ZrTi2C3(110) slab (I4/mmm, tetragonal), thickness t = 6.7 Å; BEEF-vdW (remark: doubtful: it includes the strain energy of another functional's geometry); E_surf 1.58 J m-2
CsAgCdTe2(001) slab (Pnma, orthorhombic); r²SCAN+rVV10; E_surf 0.36 J m-2
Mn4Rh3Pt(01-15) slab (R-3m, rhombohedral); DFT-r2SCAN; E_surf 2.14 J m-2
SrGe4O9(10-10) slab (P321, trigonal); DFT-r2SCAN; E_surf 1.15 J m-2
TiMoAl2 (Imm2), (010) surface, 10.5 Å film; optB88-vdW (remark: doubtful: it includes the strain energy of another functional's geometry); E_surf 1.89 J m-2
Zn3AsTe2(110) slab (Cmc2_1, orthorhombic); DFT-r2SCAN; E_surf 0.37 J m-2
Ga5As3Sb2 (I-4m2), (100) surface, 6.2 Å film; DFT-r2SCAN; E_surf 0.66 J m-2
Ag2CdGeSe2Te2(110) slab (Fmm2, orthorhombic), thickness t = 15.3 Å; DFT (LDA) (remark: doubtful: it includes the strain energy of another functional's geometry); E_surf 0.42 J m-2